[r²SCAN] Mn2Co3Ir in P-3m1: cell volume (6 atoms) = 74.88 Å³
[MS-PBEl] RbCo2Se2 in I4/mmm (remark: doubtful: it relaxed to a cell whose proportions differ from the given one's by over 8%): cell volume (10 atoms) = 226.9 Å³
[r²SCAN] Sr2Th4H13 in P3m1: cell volume = 257.8 Å³, number of formula units Z = 1, volume per atom = 13.57 Å³
[r²SCAN] Ta7Pt6 in R-3m: cell volume (hexagonal axes) = 652.6 Å³, number of atoms in the cell = 39
[Tersoff (force field)] elemental silicon (Si): cell volume = 160.0 Å³, number of atoms in the cell = 8, volume per atom = 20.00 Å³
[r²SCAN] CaPb3Cu4As4F4 in I4mm: cell volume (Z = 2) = 568.9 Å³, volume per atom = 17.78 Å³
[LDA] In2SbBi in I-42d: cell volume (Z = 4) = 556.3 Å³, volume per atom = 34.77 Å³
[r²SCAN] TiZnIn in P63/mmc: cell volume (6 atoms) = 105.1 Å³
[PBEsol] B2 MgAu in Pm-3m: cell volume = 34.53 Å³, number of atoms in the cell = 2, volume per atom = 17.27 Å³
[r²SCAN] Rb2PoCl6 in I4/m: cell volume (18 atoms) = 565.5 Å³
[r²SCAN] LiRuAs in P-62m: cell volume (Z = 3) = 127.5 Å³
[PET-OMat-S (machine-learned potential)] barium triselenide (BaSe3) in P-421m: cell volume = 237.9 Å³, number of formula units Z = 2
[r2SCAN+U] LuCrO3 in Pnma: cell volume (Z = 4) = 212.8 Å³, volume per atom = 10.64 Å³
[r2SCAN+SOC] MgZr4N5 in Immm: cell volume = 235.5 Å³, number of atoms in the cell = 20
[optB88-vdW] BaSr2Ca3 in P4/mmm: cell volume (6 atoms) = 271.6 Å³, volume per atom = 45.26 Å³
[PBEsol] ZrNbO4 in P4/mmm: cell volume = 62.74 Å³, number of atoms in the cell = 6
[r²SCAN] Rb3AlF6 in I4/m: cell volume (20 atoms) = 346.0 Å³
[r²SCAN] AgCuZnSnSe4 in I-4: cell volume = 394.7 Å³, number of atoms in the cell = 16
[r2SCAN+U] WMo7O24 in Cm: cell volume (64 atoms) = 856.3 Å³, volume per atom = 13.38 Å³
[PBE+D4] CaCuOS in Pmmm: cell volume = 65.53 Å³, number of atoms in the cell = 4, volume per atom = 16.38 Å³
[PBEsol] V2SnSiH2 in Pmm2: cell volume (6 atoms) = 66.45 Å³
[r²SCAN] NiCu2 in P-62m: cell volume = 100.4 Å³, number of atoms in the cell = 9
[r²SCAN] ZnY6Ag in P-6m2: cell volume = 218.4 Å³, number of atoms in the cell = 8
[r²SCAN] Mn2Ni2GaGe in P-6m2: cell volume (Z = 1) = 78.00 Å³, volume per atom = 13.00 Å³
[r2SCAN+rVV10] IrZn2Sb in Pmn21: cell volume (Z = 6) = 415.2 Å³
[vdW-DF3-opt2] InS in P63/mmc: cell volume = 212.1 Å³, number of atoms in the cell = 8
[PBE] Ag2CuBi in P3m1: cell volume (Z = 1) = 82.25 Å³
[r2SCANh] In2(CN2)3 in P312: cell volume = 921.4 Å³, number of formula units Z = 6, volume per atom = 13.96 Å³
[HSE06] antiperovskite Ca3PbO: cell volume = 114.0 Å³, number of atoms in the cell = 5
[PET-MAD-S 1.6 (machine-learned potential)] AgH3NI in P21/m: cell volume (12 atoms) = 193.4 Å³
[vdW-DF-cx] K2CuIn3Se6 in C2/c: cell volume = 2793 Å³, number of formula units Z = 8, volume per atom = 29.09 Å³
[PBEsol] GeHf2O6 in C222: cell volume (Z = 2) = 391.1 Å³